| crystal | space group | theory | result |
|---|---|---|---|
| Au1 Sb1 Sr2 | Fm-3m | PET-OMat-S (machine-learned potential) | cell volume V 498.2 Å³; number of formula units Z 4 |
| Co4 Pt1 Ti5 | P4/mmm | r2SCAN+rVV10 | cell volume V (10 atoms) 136.7 Å³ |
| TiTaCu2 | P2/m | DFT-PBEsol | cell volume V 57.52 Å³; number of formula units Z 1; volume per atom 14.38 Å³ |
| In1 N6 Y5 | P2/m | PET-MAD-S 1.6 (machine-learned potential) | cell volume V 172.6 Å³; number of formula units Z 1 |
| Hg3 S1 Se4 Zn2 | R3m | DFT-PBEsol | cell volume V (hexagonal axes) 766.9 Å³; number of formula units Z 3 |
| Au2 La3 | Fmmm | DFT-HSE06 | cell volume V (Z = 4) 598.4 Å³ |
| Ga2 Hf5 Sb1 | I4/mcm | DFT-r2SCAN | cell volume V (32 atoms) 638.7 Å³ |
| half-Heusler LiZnAs | F-43m | PBEsol+D3(BJ) | cell volume V 195.6 Å³; number of atoms in the cell 12; volume per atom 16.30 Å³ |